According to DFT (r2SCAN), La<sub>6</sub>CoIn<sub>2</sub> intermetallic in C2/m has a Drude plasma energy ħΩ_p of 2.36 eV, an RMS Fermi velocity of 2.70 ×10⁵ m/s, a resistivity–mean free path product (ρλ) of 25.7 ×10⁻¹⁶ Ω m², a lowest plasma frequency ω<sub>p</sub> of 2.23 eV, a maximum plasma frequency of 2.54 eV and a ρλ product along the best axis of 22.9 ×10⁻¹⁶ Ω m².

According to DFT (r2SCAN), scandium gallium germanide (ScGaGe<sub>2</sub>) in I4/mmm has a Drude plasma energy ħΩ_p of 6.21 eV, an RMS Fermi velocity of 9.09 ×10⁵ m/s, a resistivity–mean free path product (ρλ) of 12.4 ×10⁻¹⁶ Ω m², a lowest plasma frequency ω<sub>p</sub> of 5.29 eV, a maximum plasma frequency of 6.62 eV and a ρλ product along the best axis of 11.6 ×10⁻¹⁶ Ω m².

According to DFT (r2SCAN), titanium rhodium antimonide (Ti<sub>10</sub>RhSb<sub>5</sub>) in I422 has a Drude plasma energy ħΩ_p of 1.94 eV, an RMS Fermi velocity of 1.93 ×10⁵ m/s, a resistivity–mean free path product (ρλ) of 28.1 ×10⁻¹⁶ Ω m², a lowest plasma frequency ω<sub>p</sub> of 1.29 eV, a maximum plasma frequency of 2.82 eV and a ρλ product along the best axis of 14.6 ×10⁻¹⁶ Ω m².

According to r2SCAN+rVV10, Bi<sub>2</sub>Y<sub>6</sub>As<sub>3</sub>Te in C2/m has a Drude plasma energy ħΩ_p of 2.99 eV, an RMS Fermi velocity of 6.82 ×10⁵ m/s, a resistivity–mean free path product (ρλ) of 38.1 ×10⁻¹⁶ Ω m², a lowest plasma frequency ω<sub>p</sub> of 2.72 eV, a maximum plasma frequency of 3.19 eV and a ρλ product along the best axis of 33.6 ×10⁻¹⁶ Ω m².

At the DFT (r2SCAN) level, Ba2Zn5Ge in Cmcm shows a Drude plasma energy ħΩ_p of 2.36 eV, an RMS Fermi velocity of 3.01 ×10⁵ m/s, a resistivity–mean free path product (ρλ) of 30.6 ×10⁻¹⁶ Ω m², a lowest plasma frequency ω<sub>p</sub> of 2.00 eV, a maximum plasma frequency of 2.91 eV and a ρλ product along the best axis of 21.1 ×10⁻¹⁶ Ω m².

At the DFT (r2SCAN) level, Na<sub>2</sub>AuZn<sub>3</sub> intermetallic in R-3m shows a Drude plasma energy ħΩ_p of 6.52 eV, an RMS Fermi velocity of 8.32 ×10⁵ m/s, a resistivity–mean free path product (ρλ) of 10.6 ×10⁻¹⁶ Ω m², a lowest plasma frequency ω<sub>p</sub> of 6.34 eV, a maximum plasma frequency of 6.60 eV and a ρλ product along the best axis of 10.3 ×10⁻¹⁶ Ω m².

At the DFT (r2SCAN) level, lanthanum gallium germanide (La<sub>3</sub>GaGe) in Pmmn shows a Drude plasma energy ħΩ_p of 2.00 eV, an RMS Fermi velocity of 2.82 ×10⁵ m/s, a resistivity–mean free path product (ρλ) of 37.5 ×10⁻¹⁶ Ω m², a lowest plasma frequency ω<sub>p</sub> of 1.29 eV, a maximum plasma frequency of 2.40 eV and a ρλ product along the best axis of 27.4 ×10⁻¹⁶ Ω m².

At the DFT (r2SCAN) level, NbPt<sub>9</sub>Cu<sub>2</sub> intermetallic in P4/mmm shows a Drude plasma energy ħΩ_p of 4.29 eV, an RMS Fermi velocity of 3.01 ×10⁵ m/s, a resistivity–mean free path product (ρλ) of 9.08 ×10⁻¹⁶ Ω m², a lowest plasma frequency ω<sub>p</sub> of 3.66 eV, a maximum plasma frequency of 4.58 eV and a ρλ product along the best axis of 8.07 ×10⁻¹⁶ Ω m².

At the DFT (r2SCAN) level, YMgAgIn intermetallic in F-43m shows a Drude plasma energy ħΩ_p of 5.20 eV, an RMS Fermi velocity of 8.64 ×10⁵ m/s and a resistivity–mean free path product (ρλ) of 15.8 ×10⁻¹⁶ Ω m².

According to DFT (r2SCAN), magnesium indium nitride (Mg<sub>4</sub>In<sub>2</sub>N) in I4<sub>1</sub>/amd has a Drude plasma energy ħΩ_p of 3.76 eV, an RMS Fermi velocity of 8.52 ×10⁵ m/s, a resistivity–mean free path product (ρλ) of 31.8 ×10⁻¹⁶ Ω m², a lowest plasma frequency ω<sub>p</sub> of 1.67 eV, a maximum plasma frequency of 4.45 eV and a ρλ product along the best axis of 23.0 ×10⁻¹⁶ Ω m².

At the DFT (r2SCAN) level, Ba<sub>5</sub>Zn<sub>2</sub>Sn intermetallic in I4/mcm shows a Drude plasma energy ħΩ_p of 1.28 eV, an RMS Fermi velocity of 1.94 ×10⁵ m/s, a resistivity–mean free path product (ρλ) of 65.5 ×10⁻¹⁶ Ω m², a lowest plasma frequency ω<sub>p</sub> of 0.84 eV, a maximum plasma frequency of 1.46 eV and a ρλ product along the best axis of 54.0 ×10⁻¹⁶ Ω m².

According to DFT (r2SCAN), Sc4PdPt2Zn in R-3m has a Drude plasma energy ħΩ_p of 4.78 eV, an RMS Fermi velocity of 5.14 ×10⁵ m/s, a resistivity–mean free path product (ρλ) of 11.7 ×10⁻¹⁶ Ω m², a lowest plasma frequency ω<sub>p</sub> of 4.50 eV, a maximum plasma frequency of 4.92 eV and a ρλ product along the best axis of 11.1 ×10⁻¹⁶ Ω m².

At the DFT (r2SCAN) level, Sc<sub>4</sub>Ni<sub>2</sub>Ga<sub>5</sub> intermetallic in P2/m shows a Drude plasma energy ħΩ_p of 4.04 eV, an RMS Fermi velocity of 4.56 ×10⁵ m/s, a resistivity–mean free path product (ρλ) of 14.9 ×10⁻¹⁶ Ω m², a lowest plasma frequency ω<sub>p</sub> of 2.83 eV, a maximum plasma frequency of 5.45 eV and a ρλ product along the best axis of 8.86 ×10⁻¹⁶ Ω m².

At the DFT (r2SCAN) level, Nb3Fe in P21/m shows a Drude plasma energy ħΩ_p of 3.65 eV, an RMS Fermi velocity of 3.39 ×10⁵ m/s, a resistivity–mean free path product (ρλ) of 13.2 ×10⁻¹⁶ Ω m², a lowest plasma frequency ω<sub>p</sub> of 2.46 eV, a maximum plasma frequency of 5.02 eV and a ρλ product along the best axis of 7.24 ×10⁻¹⁶ Ω m².

At the DFT (r2SCAN) level, barium palladium indium antimonide (Ba<sub>2</sub>Pd<sub>4</sub>In<sub>3</sub>Sb) in P-4m2 shows a Drude plasma energy ħΩ_p of 3.75 eV, an RMS Fermi velocity of 5.62 ×10⁵ m/s, a resistivity–mean free path product (ρλ) of 20.4 ×10⁻¹⁶ Ω m², a lowest plasma frequency ω<sub>p</sub> of 2.20 eV, a maximum plasma frequency of 4.33 eV and a ρλ product along the best axis of 15.3 ×10⁻¹⁶ Ω m².

At the DFT (r2SCAN) level, Ba4CuAu in P21/c shows a Drude plasma energy ħΩ_p of 2.24 eV, an RMS Fermi velocity of 3.18 ×10⁵ m/s, a resistivity–mean free path product (ρλ) of 34.1 ×10⁻¹⁶ Ω m², a lowest plasma frequency ω<sub>p</sub> of 1.77 eV, a maximum plasma frequency of 2.60 eV and a ρλ product along the best axis of 26.8 ×10⁻¹⁶ Ω m².

At the DFT (r2SCAN) level, YSc<sub>2</sub>Cu intermetallic in Cmcm shows a Drude plasma energy ħΩ_p of 1.22 eV, an RMS Fermi velocity of 1.39 ×10⁵ m/s, a resistivity–mean free path product (ρλ) of 50.4 ×10⁻¹⁶ Ω m², a lowest plasma frequency ω<sub>p</sub> of 1.12 eV, a maximum plasma frequency of 1.33 eV and a ρλ product along the best axis of 44.0 ×10⁻¹⁶ Ω m².

According to DFT (r2SCAN), YRuIn5 in P4/mmm has a Drude plasma energy ħΩ_p of 4.37 eV, an RMS Fermi velocity of 6.60 ×10⁵ m/s, a resistivity–mean free path product (ρλ) of 17.8 ×10⁻¹⁶ Ω m², a lowest plasma frequency ω<sub>p</sub> of 4.08 eV, a maximum plasma frequency of 4.50 eV and a ρλ product along the best axis of 16.4 ×10⁻¹⁶ Ω m².

According to r2SCAN+U, NiPt<sub>2</sub>O<sub>6</sub>As in C2/c has a Drude plasma energy ħΩ_p of 0.54 eV, an RMS Fermi velocity of 1.22 ×10⁵ m/s, a resistivity–mean free path product (ρλ) of 219 ×10⁻¹⁶ Ω m², a lowest plasma frequency ω<sub>p</sub> of 0.43 eV, a maximum plasma frequency of 0.68 eV and a ρλ product along the best axis of 147 ×10⁻¹⁶ Ω m².

At the DFT (r2SCAN) level, UFe3B2 in P6/mmm shows a Drude plasma energy ħΩ_p of 4.06 eV, an RMS Fermi velocity of 3.32 ×10⁵ m/s, a resistivity–mean free path product (ρλ) of 11.9 ×10⁻¹⁶ Ω m², a lowest plasma frequency ω<sub>p</sub> of 3.09 eV, a maximum plasma frequency of 5.51 eV and a ρλ product along the best axis of 7.38 ×10⁻¹⁶ Ω m².

At the DFT (r2SCAN) level, Mg<sub>3</sub>Ag<sub>3</sub>In<sub>2</sub> intermetallic in Pmmn shows a Drude plasma energy ħΩ_p of 5.08 eV, an RMS Fermi velocity of 9.48 ×10⁵ m/s, a resistivity–mean free path product (ρλ) of 18.8 ×10⁻¹⁶ Ω m², a lowest plasma frequency ω<sub>p</sub> of 4.74 eV, a maximum plasma frequency of 5.57 eV and a ρλ product along the best axis of 16.3 ×10⁻¹⁶ Ω m².

According to DFT (r2SCAN), zirconium selenide (Zr<sub>3</sub>Se) in P4<sub>2</sub>/n has a Drude plasma energy ħΩ_p of 1.42 eV, an RMS Fermi velocity of 1.57 ×10⁵ m/s, a resistivity–mean free path product (ρλ) of 41.6 ×10⁻¹⁶ Ω m², a lowest plasma frequency ω<sub>p</sub> of 1.42 eV, a maximum plasma frequency of 1.43 eV and a ρλ product along the best axis of 39.6 ×10⁻¹⁶ Ω m².

At the DFT (r2SCAN) level, Ba3Ag3In8 in Immm shows a Drude plasma energy ħΩ_p of 3.23 eV, an RMS Fermi velocity of 5.38 ×10⁵ m/s, a resistivity–mean free path product (ρλ) of 26.6 ×10⁻¹⁶ Ω m², a lowest plasma frequency ω<sub>p</sub> of 2.96 eV, a maximum plasma frequency of 3.38 eV and a ρλ product along the best axis of 24.2 ×10⁻¹⁶ Ω m².

At the DFT (r2SCAN) level, Pd<sub>4</sub>Pt<sub>3</sub> intermetallic in C2/m shows a Drude plasma energy ħΩ_p of 5.21 eV, an RMS Fermi velocity of 3.56 ×10⁵ m/s, a resistivity–mean free path product (ρλ) of 7.43 ×10⁻¹⁶ Ω m², a lowest plasma frequency ω<sub>p</sub> of 4.29 eV, a maximum plasma frequency of 6.47 eV and a ρλ product along the best axis of 5.49 ×10⁻¹⁶ Ω m².

According to DFT (r2SCAN), NbCo<sub>4</sub>Ir intermetallic in F-43m has a Drude plasma energy ħΩ_p of 2.97 eV, an RMS Fermi velocity of 2.18 ×10⁵ m/s, a resistivity–mean free path product (ρλ) of 15.0 ×10⁻¹⁶ Ω m² and a transport spin polarisation of 39 %.

According to DFT (r2SCAN), platinum arsenide (PtAs<sub>2</sub>) in Pnnm has a Drude plasma energy ħΩ_p of 2.18 eV, an RMS Fermi velocity of 6.22 ×10⁵ m/s, a resistivity–mean free path product (ρλ) of 66.4 ×10⁻¹⁶ Ω m², a lowest plasma frequency ω<sub>p</sub> of 2.07 eV, a maximum plasma frequency of 2.33 eV and a ρλ product along the best axis of 58.1 ×10⁻¹⁶ Ω m².

At the DFT (r2SCAN) level, Mg<sub>8</sub>RuPt<sub>2</sub> intermetallic in Immm shows a Drude plasma energy ħΩ_p of 4.52 eV, an RMS Fermi velocity of 5.83 ×10⁵ m/s, a resistivity–mean free path product (ρλ) of 15.2 ×10⁻¹⁶ Ω m², a lowest plasma frequency ω<sub>p</sub> of 3.38 eV, a maximum plasma frequency of 5.17 eV and a ρλ product along the best axis of 11.5 ×10⁻¹⁶ Ω m².

According to DFT (r2SCAN), yttrium rhodium germanide (Y<sub>4</sub>Rh<sub>4</sub>Ge<sub>3</sub>) in C2/c has a Drude plasma energy ħΩ_p of 1.85 eV, an RMS Fermi velocity of 2.47 ×10⁵ m/s, a resistivity–mean free path product (ρλ) of 38.3 ×10⁻¹⁶ Ω m², a lowest plasma frequency ω<sub>p</sub> of 1.54 eV, a maximum plasma frequency of 2.15 eV and a ρλ product along the best axis of 30.6 ×10⁻¹⁶ Ω m².

At the DFT (r2SCAN) level, Sc<sub>3</sub>AuAl<sub>3</sub>Sn<sub>2</sub> intermetallic in P-62m shows a Drude plasma energy ħΩ_p of 3.60 eV, an RMS Fermi velocity of 3.91 ×10⁵ m/s, a resistivity–mean free path product (ρλ) of 15.8 ×10⁻¹⁶ Ω m², a lowest plasma frequency ω<sub>p</sub> of 2.68 eV, a maximum plasma frequency of 3.98 eV and a ρλ product along the best axis of 13.2 ×10⁻¹⁶ Ω m².

At the DFT (r2SCAN) level, Sc2Rh4InGa in P4/mmm shows a Drude plasma energy ħΩ_p of 2.94 eV, an RMS Fermi velocity of 5.96 ×10⁵ m/s, a resistivity–mean free path product (ρλ) of 36.3 ×10⁻¹⁶ Ω m², a lowest plasma frequency ω<sub>p</sub> of 2.87 eV, a maximum plasma frequency of 3.07 eV and a ρλ product along the best axis of 32.7 ×10⁻¹⁶ Ω m².

According to DFT (r2SCAN), V3Ni4Ga2 in P-3m1 has a Drude plasma energy ħΩ_p of 1.69 eV, an RMS Fermi velocity of 1.75 ×10⁵ m/s, a resistivity–mean free path product (ρλ) of 32.3 ×10⁻¹⁶ Ω m², a lowest plasma frequency ω<sub>p</sub> of 1.23 eV, a maximum plasma frequency of 1.87 eV and a ρλ product along the best axis of 26.5 ×10⁻¹⁶ Ω m².

At the DFT (r2SCAN) level, La5Si3 in P63/mcm shows a Drude plasma energy ħΩ_p of 1.81 eV, an RMS Fermi velocity of 2.33 ×10⁵ m/s, a resistivity–mean free path product (ρλ) of 38.1 ×10⁻¹⁶ Ω m², a lowest plasma frequency ω<sub>p</sub> of 1.56 eV, a maximum plasma frequency of 2.24 eV and a ρλ product along the best axis of 25.0 ×10⁻¹⁶ Ω m².